Computed values

| Crystal | Space group | Case | Functional | Remark | Result | lab value |
|---|---|---|---|---|---|---|
| YNiPdSi2 | I-4m2, #119 | - | r2SCAN meta-GGA | - | plasma energy 5.23 eV; square root of the mean-square Fermi velocity 5.56 ×10⁵ m/s; bulk resistivity × electron mean free path 10.5 ×10⁻¹⁶ Ω m²; ħω_p,min 4.51 eV; largest intraband plasma frequency 6.43 eV; electrical resistivity times electron mean free path (ρ·λ) for transport along the best axis 7.37 ×10⁻¹⁶ Ω m² | - |
| CaSc2 | P4/nmm, #129 | - | r2SCAN meta-GGA | - | Ca 3d projected DOS at the Fermi level (states/eV per Ca atom) 0.46; Sc 3d projected DOS at the Fermi level (states/eV per Sc atom) 0.97 | - |
| Y2CoRu3Si4 | P-4m2, #115 | - | r2SCAN meta-GGA | - | volume per atom 16.1 Å^3/atom | - |
| TaMo3Se2S6 | Pmm2, #25 | - | r²SCAN+rVV10 | - | incompressibility 56 GPa | - |
| LiTlPaSe3 | P2_1/m, #11 | - | r²SCAN+rVV10 | - | absolute local spin moment on Pa including SOC 0.86 Bohr magnetons | - |
| (NO2)RuF6 | Cmmm | - | r²SCAN+rVV10 | - | m_h* (∥ a) 23 m_e | - |
| In2TeSe | P-6m2, #187 | - | r²SCAN+rVV10 | - | incompressibility 25 GPa | - |
| SrCoNpO5 | C2/c | - | r²SCAN+U | - | opposite-spin valence band edge below the VBM 0.34 eV; opposite-spin conduction band edge above the CBM 0.44 eV | - |
| amorphous Zr2Al2O7 | - | Ti on Zr's site, mean over sites | HSE06 hybrid DFT | this method missed its lab check; a learned potential made the glass | vertical charge transition level above the VBM, charge 0 to -1 4.74 eV; vertical charge transition level below the CBM, charge 0 to -1 0.53 eV; vertical charge transition level above the VBM, charge -1 to 0 2.41 eV; vertical charge transition level below the CBM, charge -1 to 0 2.86 eV | - |
| AlGa3O4 | C2, #5 | - | r2SCAN meta-GGA | - | volume per atom 13.2 Å^3/atom | - |
| Ta4WMn | P4/mmm, #123 | - | r2SCAN meta-GGA | - | shear elastic modulus 85.7 GPa; Young's modulus 229 GPa; Poisson ratio 0.34; mass density 16.3 g/cm^3; bulk modulus of elasticity 233 GPa; universal anisotropy index A^U 0.18 | - |
| ScRh4CuIn2 | P4/mmm, #123 | - | r2SCAN meta-GGA | - | volume per atom 15.4 Å^3/atom | - |
| P4/mmm MnPt(101) on Pnma LaGaO3(110) | - | - | r²SCAN+rVV10 with HSE06 band edges | this method failed a lab check: a barrier's change between two metals on one substrate | n-SBH 2.48 eV; p-SBH 3.03 eV | - |
| Na2Fe(SO4)F3 | P2_1/m, #11 | - | r²SCAN+U | - | shear elastic modulus 24.2 GPa; Young's modulus 59.0 GPa; Poisson ratio 0.22; mass density 3.12 g/cm^3; bulk modulus of elasticity 31.2 GPa; universal anisotropy index A^U 1.4 | - |
| Bi2Fe2Al2O9 | Pbam | - | HSE06 hybrid DFT | - | size of the largest magnetic moment inside any iron atomic sphere 3.77 Bohr magnetons; size of the largest magnetic moment inside any oxygen atomic sphere 0.15 Bohr magnetons | - |
| Ni2Zn3Ge | Fd-3m | - | r2SCAN meta-GGA | - | Ni-site V_zz -3.12 ×10²¹ V/m²; Ni-site field-gradient asymmetry parameter 0.00; abs(C_Q) for Ni 12.2 MHz; highest Ni NQR frequency 6.12 MHz; Zn-site V_zz -5.96 ×10²¹ V/m²; Zn-site field-gradient asymmetry parameter 0.22 | - |
| Mg10Si3O14(OH)4 | Pnn2 | - | optB88-vdW | - | incompressibility 143 GPa | Mg10Si3O14(OH)4 (superhydrous phase B, Pnnm): bulk modulus 132.2 GPa (300 K, Birch-Murnaghan fit, pressure derivative fixed at 5.8, in situ X-ray diffraction) |
| Y3RuGa | Fmmm, #69 | - | r2SCAN meta-GGA | - | Y 4d projected DOS at the Fermi level (states/eV per Y atom) 0.53; Ru 4d projected DOS at the Fermi level (states/eV per Ru atom) 0.24; Ga 4s projected DOS at the Fermi level (states/eV per Ga atom) 0.021; Ga 4p projected DOS at the Fermi level (states/eV per Ga atom) 0.26 | - |
| K4Os2OCl10 | I4/mmm, #139 | - | r²SCAN+rVV10 | - | ΔE_hull 0.0 meV/atom; cohesion energy 3.73 eV/atom; mass density 3.57 g/cm^3; formation enthalpy with spin-orbit coupling -1.562 eV/atom | - |
| (B2H4Br2)(H2) | P-1 | - | r²SCAN+rVV10 | - | effective hole mass along a direction 20° from the a axis 2.2 m_e; hole effective mass m_h* at 9° to the [011] axis 3.9 m_e; hole effective mass m_h* at 23° to the [11−1] axis 4.3 m_e | - |
| tetragonal silver gallium disulfide | - | - | r2SCAN meta-GGA | - | n(Ag 4d) per atom summed over filled states 9.8; VBM-referenced center of mass of the occupied Ag 4d partial DOS -2.90 eV; n(Ga 4s) per atom summed over filled states 1.0; VBM-referenced center of mass of the occupied Ga 4s partial DOS -8.11 eV; n(Ga 4p) per atom summed over filled states 1.7; n(S 3p) per atom summed over filled states 4.7 | - |
| Ba2Bi2O5 | P4/mmm, #123 | - | HSE06 + spin-orbit coupling | - | S_undoped(300 K) -23 uV/K; S_undoped(600 K) -33 uV/K; S_undoped(900 K) -39 uV/K | - |
| La3YV4O16 | C222, #21 | - | r2SCAN meta-GGA | - | ΔE_hull 8 meV/atom; cohesion energy 6.62 eV/atom; mass density 4.54 g/cm^3 | - |
| NbRuTe2 | P2_1/c, #14 | - | r²SCAN+rVV10 | - | abs(C_Q) for Nb 96.2 MHz; highest Nb NQR frequency 15.6 MHz | - |